First-principles data

Q: What does r²SCAN+rVV10 give for Bi$_2$Se$_3$ (space group #11) (300 K)?
A: The cubic anharmonicity of the forces at classical thermal amplitudes as a percentage of the harmonic term is 21, the four-phonon percentage of the total scattering rate of heat-carrying phonons is 10 and the coherences' conductivity κ$_C$ as a percentage of total lattice thermal conductivity is 20.